DFT results

| Crystal | Symmetry | Functional | Result |
|---|---|---|---|
| CoMoCl5 | Cmcm | r²SCAN+U | volume of the conventional unit cell 753.2 Å³; number of formula units Z 4 |
| pyrite-type zinc disulfide | - | SCAN | unit cell volume (Z = 4) 209.3 Å³ |
| SnCN2H5IBr2 | Pm, no. 6 | LDA | volume of the unit cell 212.9 Å³; number of formula units Z 1 |
| Sc3AlO6 | R-3, no. 148 | HSE06 | volume of the conventional unit cell (hexagonal axes, 60 atoms) 657.0 Å³ |